| crystal | space group | theory | result |
|---|---|---|---|
| CsNp<sub>2</sub>Se<sub>6</sub> | C2/m | r2SCAN+rVV10 | average atomic basin volume of cesium from Bader analysis 39.3 Å^3; average atomic basin volume of neptunium from Bader analysis 20.2 Å^3; average atomic basin volume of selenium from Bader analysis 32.0 Å^3 |
| Ag5Al7 | Pmm2 | r²SCAN | average atomic basin volume of silver from Bader analysis 19.5 Å^3; average atomic basin volume of aluminum from Bader analysis 14.2 Å^3 |
| NpRh<sub>2</sub>Ge<sub>2</sub> | I4/mmm | r²SCAN | average atomic basin volume of neptunium from Bader analysis 21.1 Å^3; average atomic basin volume of rhodium from Bader analysis 18.0 Å^3; average atomic basin volume of germanium from Bader analysis 16.2 Å^3 |
| Ca<sub>2</sub>NiIr<sub>3</sub>Ge<sub>4</sub> | P-4m2 | r²SCAN | average atomic basin volume of calcium from Bader analysis 13.1 Å^3; average atomic basin volume of nickel from Bader analysis 14.6 Å^3; average atomic basin volume of iridium from Bader analysis 24.1 Å^3; average atomic basin volume of germanium from Bader analysis 15.9 Å^3 |